Computed values

Q: What does r2SCAN+rVV10 give for AgC2S2O6F6 (P-1)?
A: The net magnetic moment μ is 0.00 Bohr magnetons per atom.

Task: estimate the DFT (r2SCAN) result for Ba6AuIn2 (No. 14).
Answer: net magnetic moment μ 0.12 Bohr magnetons per atom

Task: estimate the r2SCAN+U result for WO2 (No. 194).
Answer: net magnetic moment μ 0.00 Bohr magnetons per atom

Q: What does HSE06+D3 give for Cs4TaAsS3 (P-1)?
A: The net magnetic moment μ is 0.00 Bohr magnetons per atom.